First-principles data

formula & symmetry & method & remark & net moment m per formula unit [μB] \\
\hline
AlGeIr₂Mn₂Ti₂ & P4̄m2, tetragonal & DFT (r2SCAN) & another spin order may be lower & 0.92 \\
Bi₁₆Ca₁₆Mg₇Re & P1, triclinic & r2SCAN+rVV10 & - & 0.00 \\
BiO₄Pd₂ & P1̄, triclinic & DFT (r2SCAN) & - & 0.00 \\
rock-salt praseodymium arsenide & - & DFT (PBE) & 4f moments left out & 0.00 \\